DFT-r2SCAN run on YCoNi2B2 (space group Cmmm) finished: cell volume V = 130.7 Å³, number of formula units Z = 2, volume per atom = 10.89 Å³
PET-OMat-S (machine-learned potential) run on cobalt digermanide (space group Fm-3m) finished: cell volume V (Z = 4) = 180.7 Å³
DFT-PBE run on Zn2STe (space group P3m1) finished: cell volume V = 98.35 Å³, number of atoms in the cell = 4
DFT-r2SCAN run on KMg4(PO4)3 (space group Pnnm) finished: cell volume V = 964.0 Å³, number of atoms in the cell = 80, volume per atom = 12.05 Å³
PBE+U run on MnFeNiO4 (space group Imma) finished: cell volume V (28 atoms) = 301.6 Å³
DFT-r2SCAN run on Cd2Hg4S3Se3 (space group P3m1) finished: cell volume V (Z = 1) = 331.8 Å³
r²SCAN+SOC run on CaYAl2Si2 (space group C2/m) finished: cell volume V (12 atoms) = 254.8 Å³
DFT-r2SCAN run on Sc2GeSe (space group Cmcm) finished: cell volume V (16 atoms) = 315.7 Å³, volume per atom = 19.73 Å³